[GGA-PBEsol] trigonal YScAlN3 (No. 156): volume of the conventional unit cell = 67.48 Å³, number of formula units Z = 1
[vdW-DF-cx] CuSn2 (Fm-3m): volume of the unit cell (Z = 4) = 263.8 Å³, volume per atom = 21.98 Å³
[HSE] hexagonal Mo4SnPN2 (No. 187): volume of the unit cell (8 atoms) = 109.7 Å³
[PBE+D4] CuAu-ordered InGaP2 (P-4m2): volume of the unit cell = 91.38 Å³, number of atoms in the cell = 4
[r²SCAN] Rb2CdZnP2 (P-6m2): unit cell volume = 170.0 Å³, number of atoms in the cell = 6
[r²SCAN] rhombohedral ScInO3 (No. 148): unit cell volume (hexagonal axes, Z = 6) = 366.3 Å³
[GGA-PBEsol] monoclinic InAlSe2 (No. 15): unit cell volume = 399.1 Å³, number of formula units Z = 4, volume per atom = 24.94 Å³
[r2SCAN+rVV10] monoclinic InAs2Se6 (No. 15): conventional cell volume = 1102 Å³, number of formula units Z = 4
[Stillinger-Weber (force field)] CdHgS2 (P-4m2): volume of the unit cell = 199.9 Å³, number of formula units Z = 2
[r²SCAN] monoclinic Rb3CaV2O8 (No. 12): unit-cell volume (28 atoms) = 482.4 Å³
[GGA-PBEsol] SrMoO3 (Imma): unit-cell volume = 246.5 Å³, number of formula units Z = 4, volume per atom = 12.33 Å³
[MACE-MPA-0 (machine-learned potential)] AuCuSi4Sn4 (C2): volume of the conventional unit cell (20 atoms) = 417.0 Å³
[B3LYP] orthorhombic BiMg2VO6 (No. 62): unit cell volume (Z = 4) = 545.2 Å³, volume per atom = 13.63 Å³
[r²SCAN] CsKSSe (P3m1): unit cell volume = 152.7 Å³, number of formula units Z = 1, volume per atom = 38.18 Å³
[HSE] rutile-type ZrO2 (P42/mnm): unit cell volume (6 atoms) = 76.50 Å³
[Hartree-Fock] BaAg2Se2 (I41/amd): unit-cell volume (20 atoms) = 701.2 Å³